r²SCAN run on TiNb6In (space group Amm2), at 1.5 GPa finished: cell volume per atom = 18.1 Å³ per atom
r2SCAN with HSE06 band edges run on CoSb2-type RhP₂, substitutional oxygen impurity at the phosphorus site, Wyck. 4e, frac. coords 0.34 0.62 0.13, defect's lowest-energy growth limit (remark: further charges may be stable) finished: defect formation energy at mid-gap = 1.68 eV